compound; symmetry; method; result
Nb2Au; Fmmm, no. 69; TM; "unit cell volume 208.2 Å³; number of atoms in the cell 12"
AlCrZr12N16; P4/mmm, no. 123; PBEsol; unit cell volume (Z = 1) 358.5 Å³
Zr2PbGeS6Se2; Cm, no. 8; PET-OMat-S+D3(BJ) (machine-learned potential); volume of the conventional unit cell (24 atoms) 546.7 Å³
PbSi2Ge3; P3m1, no. 156; MS-B86bl; "cell volume 293.5 Å³; number of formula units Z 2; volume per atom 24.46 Å³"
Ti8Pt8InSi7; F-43m, no. 216; PBEsol; "cell volume V 1630 Å³; number of atoms in the cell 96"
Ni8Sb; I4/mmm, no. 139; r2SCAN; cell volume (Z = 2) 205.6 Å³
Fr2HCl; R-3m; PBEsol; "cell volume (hexagonal axes) 457.4 Å³; number of atoms in the cell 12"
BaAu2SiTe3Se; P1, no. 1; r2SCAN; volume of the conventional unit cell (8 atoms) 258.6 Å³